## Sc2VInC [P4/mmm]
DFT-r2SCAN results
field gradient Vzz (Sc): -7.90 ×10²¹ V/m²
field gradient's asymmetry (Sc): 0.18
quadrupole coupling size (Sc): 42.0 MHz
highest NQR line (Sc): 8.98 MHz
field gradient Vzz (V): -13.4 ×10²¹ V/m²
field gradient's asymmetry (V): 0.00